DFT results

Compound; Space group; Functional; Remark; Result; experimental value
Nb₂TiO₆; P4₂/mnm, No. 136; r2SCAN+U+rVV10; -; "crystallographic density Dx 5.39 g/cm³; E_hull (compound itself excluded from the hull) 32 meV atom⁻¹; density of states at the Fermi level 0.19 per eV per atom"; -
cementite (iron carbide); -; r2SCAN meta-GGA; elastically unstable; crystallographic density Dx 7.75 g/cm³; density 7.7 g/cm³ (cementite, 300 K, powder X-ray diffraction)
ScICl; P-1, No. 2; rev-vdW-DF2; -; "crystallographic density Dx 4.210 g/cm³; mean NN distance 2.697 Å; lattice parameter a 7.309 Å; unit-cell parameter b 7.439 Å; lattice constant c 7.439 Å"; -
MgS; F-43m; r2SCAN meta-GGA; -; "crystallographic density Dx 2.07 g/cm³; E_hull (compound itself excluded from the hull) 29 meV atom⁻¹; atomisation energy per atom 3.97 eV/atom"; "MgS (Fm-3m): cohesive energy 739 kJ/mol (heats of formation); MgS (cubic, Fm-3m): density 2.68 g/cm³ (theoretical density)"